{"compound": "CuP2Zr2", "space_group": "P63/mmc", "method": "DFT-HSE06", "volume of the unit cell (10 atoms) [Å³]": 163.3}
{"compound": "rock-salt NbC", "space_group": "Fm-3m", "method": "DFT-r2SCAN", "volume of the unit cell (Z = 4) [Å³]": 91.60}
{"compound": "CsGeBr2Cl", "space_group": "Pmn21", "method": "r2SCAN+rVV10", "volume of the unit cell [Å³]": 340.3, "number of atoms in the cell": 10, "volume per atom [Å³]": 34.03}
{"compound": "Mg8S3Se5", "space_group": "R3m", "method": "SevenNet-l3i5 (machine-learned potential)", "volume of the unit cell (hexagonal axes) [Å³]": 1222, "number of formula units Z": 3}
{"compound": "Nb2MoB2", "space_group": "P4/mbm", "method": "DFT-PBE", "volume of the unit cell (10 atoms) [Å³]": 122.9, "volume per atom [Å³]": 12.29}
{"compound": "LuO3Y", "space_group": "P3m1", "method": "PET-OMat-S (machine-learned potential)", "volume of the unit cell [Å³]": 66.07, "number of formula units Z": 1}
{"compound": "BiO4Sc", "space_group": "P2/c", "method": "DFT-HSE06", "volume of the unit cell (Z = 2) [Å³]": 149.9}
{"compound": "HfPd5", "space_group": "Cmmm", "method": "r2SCAN+rVV10", "volume of the unit cell (Z = 2) [Å³]": 184.2}
{"compound": "AlBN2", "space_group": "Pmmn", "method": "rev-vdW-DF2", "volume of the unit cell (8 atoms) [Å³]": 75.89}
{"compound": "Co3Li2NbO8", "space_group": "P4332", "method": "r2SCAN+rVV10", "volume of the unit cell [Å³]": 529.2, "number of formula units Z": 4}
{"compound": "Mg3BN3", "space_group": "P63cm", "method": "DFT-r2SCAN", "volume of the unit cell (42 atoms) [Å³]": 519.5}
{"compound": "antifluorite Mg2Sn", "method": "DFT-PBEsol", "volume of the unit cell [Å³]": 307.4, "number of atoms in the cell": 12, "volume per atom [Å³]": 25.62}
{"compound": "Ag2Cd4PtRh", "space_group": "P4mm", "method": "r2SCAN+rVV10", "volume of the unit cell [Å³]": 138.9, "number of atoms in the cell": 8, "volume per atom [Å³]": 17.36}
{"compound": "SiSn", "space_group": "Imm2", "method": "DFT-PBEsol", "volume of the unit cell (12 atoms) [Å³]": 321.5}
{"compound": "AlCo2Fe", "space_group": "Fm-3m", "method": "WC", "volume of the unit cell (Z = 4) [Å³]": 180.1, "volume per atom [Å³]": 11.26}
{"compound": "CsRh3O6", "space_group": "C2/m", "method": "DFT-r2SCAN", "volume of the unit cell (Z = 4) [Å³]": 546.8}
{"compound": "HfNi8Ti", "space_group": "P4/m", "method": "optB88-vdW", "volume of the unit cell [Å³]": 120.9, "number of atoms in the cell": 10}
{"compound": "CInYb3", "space_group": "Pm-3m", "method": "GAM", "volume of the unit cell (Z = 1) [Å³]": 132.2, "volume per atom [Å³]": 26.45}
{"compound": "Fr3KPt2BiSb3", "space_group": "P21/m", "method": "r2SCAN+rVV10", "volume of the unit cell (Z = 2) [Å³]": 765.6}
{"compound": "Br6Cs2InNa", "space_group": "Fm-3m", "method": "DFT-r2SCAN", "volume of the unit cell (40 atoms) [Å³]": 1391, "volume per atom [Å³]": 34.78}
{"compound": "HfO8Ti2Zr", "space_group": "Pmm2", "method": "DFT-PBEsol", "volume of the unit cell [Å³]": 152.0, "number of formula units Z": 1, "volume per atom [Å³]": 12.66}
{"compound": "AlIn4Sb5", "space_group": "I-4m2", "method": "r2SCAN+rVV10", "volume of the unit cell [Å³]": 669.7, "number of atoms in the cell": 20}
{"compound": "CoMgMn4Ni4", "space_group": "P4/m", "method": "DFT-r2SCAN", "volume of the unit cell (10 atoms) [Å³]": 124.5}
{"compound": "Ag7Ga8NaO16", "space_group": "C2/m", "method": "r2SCANh", "volume of the unit cell (Z = 2) [Å³]": 761.6}